Calculated properties

Task: estimate the DFT (r2SCAN) result for V12Cr (R-3m, No. 166).
Answer: shear modulus 53.7 GPa, Young's modulus E 145 GPa, Poisson coefficient 0.35, crystallographic density D_x 6.20 g/cc, incompressibility K 158 GPa and A^U 0.19

Task: estimate the DFT (r2SCAN) result for Hf2Nb3Ru (P63/mmc, No. 194).
Answer: shear modulus 65.2 GPa, Young's modulus E 174 GPa, Poisson coefficient 0.33, crystallographic density D_x 10.8 g/cc, incompressibility K 172 GPa and A^U 0.03

Q: What does DFT (r2SCAN) give for BaPdSe2 (Cmcm)?
A: The shear modulus is 18 GPa and the Young's modulus E is 47 GPa.

Q: What does DFT (r2SCAN) give for Nb2CuZn2Al (Cmcm, No. 63)?
A: The shear modulus is 98 GPa and the Young's modulus E is 245 GPa.

Task: estimate the r2SCAN+rVV10 result for Be2NOF5 (P212121, No. 19).
Answer: shear modulus 12 GPa and Young's modulus E 32 GPa

Q: What does DFT (r2SCAN) give for Ti2TaC3 (Pnma)?
A: The shear modulus is 221 GPa, the Young's modulus E is 529 GPa, the Poisson coefficient is 0.20, the crystallographic density D_x is 8.25 g/cc, the incompressibility K is 291 GPa and the A^U is 0.02.

Task: estimate the DFT (r2SCAN) result for barium tin hydroxide (P21/c, No. 14).
Answer: shear modulus 22.5 GPa, Young's modulus E 57.7 GPa, Poisson coefficient 0.28, crystallographic density D_x 4.10 g/cc, incompressibility K 43.7 GPa and A^U 0.32

Task: estimate the r2SCAN+rVV10 result for Ba3LaS4 (P2/c, No. 13).
Answer: shear modulus 30.6 GPa, Young's modulus E 77.4 GPa, Poisson coefficient 0.27, crystallographic density D_x 4.65 g/cc, incompressibility K 55.2 GPa and A^U 1.3

Q: What does DFT (r2SCAN) give for Ti4As3 (I-43d, No. 220)?
A: The shear modulus is 77.4 GPa, the Young's modulus E is 196 GPa, the Poisson coefficient is 0.27, the crystallographic density D_x is 6.15 g/cc, the incompressibility K is 141 GPa and the A^U is 0.26.

Q: What does DFT (r2SCAN) give for sillenite-type Bi12O16(PO4)?
A: The shear modulus is 29.3 GPa, the Young's modulus E is 75.1 GPa, the Poisson coefficient is 0.28, the crystallographic density D_x is 8.89 g/cc, the incompressibility K is 57.0 GPa and the A^U is 0.20.

Task: estimate the DFT (r2SCAN) result for Zr5Si2Te2 (Cmce).
Answer: shear modulus 63.1 GPa, Young's modulus E 159 GPa, Poisson coefficient 0.26, crystallographic density D_x 6.75 g/cc, incompressibility K 108 GPa and A^U 0.18

Q: What does r2SCAN+rVV10 give for elpasolite Cs2LiLaBr6 (Fm-3m)?
A: The shear modulus is 11 GPa and the Young's modulus E is 27 GPa.

In the lab, CoPS (pyrite-type derivative, tetragonal) shows a density of 5.08 g/cm³ (298 K, X-ray density).
Q: What does DFT (r2SCAN) give for CoPS (Pbca)?
A: The shear modulus is 130 GPa, the Young's modulus E is 304 GPa, the Poisson coefficient is 0.17, the crystallographic density D_x is 5.07 g/cc, the incompressibility K is 153 GPa and the A^U is 0.20.

Q: What does r2SCAN+U give for Zn2MnF6 (R3, No. 146)?
A: The shear modulus is 25.0 GPa, the Young's modulus E is 65.6 GPa, the Poisson coefficient is 0.31, the crystallographic density D_x is 4.28 g/cc, the incompressibility K is 58.5 GPa and the A^U is 0.23.

Q: What does r2SCAN+rVV10 give for Ca3Te2S (P-3m1, No. 164)?
A: The shear modulus is 31.3 GPa, the Young's modulus E is 76.9 GPa, the Poisson coefficient is 0.23, the crystallographic density D_x is 3.93 g/cc, the incompressibility K is 47.3 GPa and the A^U is 0.40.

Q: What does DFT (r2SCAN) give for La8Ir5Ag (I-4, No. 82)?
A: The shear modulus is 16 GPa and the Young's modulus E is 45 GPa.

As measured, MnAl3 (phase not stated) has a density of 3.896 g/cm³ (X-ray).
Q: What does DFT (r2SCAN) give for MnAl3 (I4/mmm)?
A: The shear modulus is 72.3 GPa, the Young's modulus E is 166 GPa, the Poisson coefficient is 0.15, the crystallographic density D_x is 3.92 g/cc, the incompressibility K is 79.5 GPa and the A^U is 0.12.

Task: estimate the r2SCAN+rVV10 result for ordered Ba1.5Sr0.5Cu (C2/m, No. 12).
Answer: shear modulus 7.7 GPa, Young's modulus E 19.1 GPa, Poisson coefficient 0.24, crystallographic density D_x 4.06 g/cc, incompressibility K 11.4 GPa and A^U 0.89

Task: estimate the r2SCAN+rVV10 result for stannite-type Cu2CdGeTe4.
Answer: shear modulus 23 GPa and Young's modulus E 59 GPa

Q: What does DFT (r2SCAN) give for Sc6Rh5Ge (Immm, No. 71)?
A: The shear modulus is 50.8 GPa, the Young's modulus E is 136 GPa, the Poisson coefficient is 0.34, the crystallographic density D_x is 7.00 g/cc, the incompressibility K is 137 GPa and the A^U is 0.04.

Q: What does DFT (r2SCAN) give for BiPdSbO6 (P-31c)?
A: The shear modulus is 66.0 GPa, the Young's modulus E is 173 GPa, the Poisson coefficient is 0.31, the crystallographic density D_x is 7.46 g/cc, the incompressibility K is 145 GPa and the A^U is 0.48.

Task: estimate the r2SCAN+rVV10 result for CaMgSn2S4 (R-3m, No. 166).
Answer: shear modulus 35 GPa and Young's modulus E 88 GPa

Q: What does DFT (r2SCAN) give for Ir32ZnAl31 (R3m, No. 160)?
A: The shear modulus is 125 GPa and the Young's modulus E is 321 GPa.

Task: estimate the DFT (r2SCAN) result for CuAl7 (Fm-3m, No. 225).
Answer: shear modulus 52.9 GPa, Young's modulus E 135 GPa, Poisson coefficient 0.27, crystallographic density D_x 3.43 g/cc, incompressibility K 99.4 GPa and A^U 0.20

Task: estimate the DFT (r2SCAN) result for Cs2Al2O(PO4)2 (P-1, No. 2).
Answer: shear modulus 20 GPa and Young's modulus E 50 GPa

Q: What does DFT (r2SCAN) give for Hf6FeSe2 (P-62m, No. 189)?
A: The shear modulus is 75.5 GPa, the Young's modulus E is 191 GPa, the Poisson coefficient is 0.27, the crystallographic density D_x is 12.7 g/cc, the incompressibility K is 136 GPa and the A^U is 0.19.

Q: What does DFT (r2SCAN) give for silver metaantimonate (C2/m, No. 12)?
A: The shear modulus is 24.3 GPa, the Young's modulus E is 67.3 GPa, the Poisson coefficient is 0.39, the crystallographic density D_x is 6.52 g/cc, the incompressibility K is 89.3 GPa and the A^U is 8.3.

Q: What does DFT (r2SCAN) give for MgAuZn (P-62m, No. 189)?
A: The shear modulus is 22.4 GPa, the Young's modulus E is 61.9 GPa, the Poisson coefficient is 0.39, the crystallographic density D_x is 8.94 g/cc, the incompressibility K is 90.0 GPa and the A^U is 1.7.

Task: estimate the DFT (r2SCAN) result for holmium orthoniobate (C2/c, No. 15).
Answer: shear modulus 66 GPa and Young's modulus E 173 GPa

Task: estimate the DFT (r2SCAN) result for double perovskite Sr2ScTaO6 (P21/c, No. 14).
Answer: shear modulus 91.3 GPa, Young's modulus E 231 GPa, Poisson coefficient 0.27, crystallographic density D_x 6.30 g/cc, incompressibility K 165 GPa and A^U 0.03

Task: estimate the DFT (r2SCAN) result for YScNi4 (F-43m).
Answer: shear modulus 56.5 GPa, Young's modulus E 149 GPa, Poisson coefficient 0.32, crystallographic density D_x 7.17 g/cc, incompressibility K 141 GPa and A^U 0.26

Q: What does r2SCAN+U give for Mg2VWO6 (P1, No. 1)?
A: The shear modulus is 96 GPa and the Young's modulus E is 247 GPa.